IRhSe (P6_3mc)
functional: rev-vdW-DF2
volume of the unit cell: 146.5 Å³
number of formula units Z: 2

CoNi5 (P2/m)
functional: DFT-PBEsol
cell volume (Z = 1): 62.20 Å³